When L12 titanium trialuminide is calculated with r²SCAN, the volume is 15.5 Å³/atom.

When TiWCo4 [F-43m, no. 216] is calculated with r²SCAN, the bulk modulus is 224 GPa.